crystal & space group & system & functional & result \\
\hline
lanthanum disulphide & Pnma & Cl substitutional on S, site 8d at 0.13 0.57 0.24 & r2SCAN with HSE06 band edges & transition level ε(+/0) measured from the VBM 1.29 eV; transition level ε(+/0) measured down from the CBM 0.02 eV \\
monoclinic hafnium(IV) oxide & - & Ca substitutional on Hf neighboring a Cu interstitial defect & DFT-HSE06 & transition level ε(2+/+) measured from the VBM 0.31 eV; transition level ε(2+/+) measured down from the CBM 5.37 eV; transition level ε(+/0) measured from the VBM 1.08 eV; transition level ε(+/0) measured down from the CBM 4.60 eV; transition level ε(0/−) measured from the VBM 3.02 eV; transition level ε(0/−) measured down from the CBM 2.66 eV \\
Cs3AsS4 & Pnma & Mo on As's site & r2SCAN+rVV10 with HSE06 band edges & transition level ε(+/0) measured from the VBM 1.95 eV; transition level ε(+/0) measured down from the CBM 1.52 eV; transition level ε(0/−) measured from the VBM 2.96 eV; transition level ε(0/−) measured down from the CBM 0.51 eV \\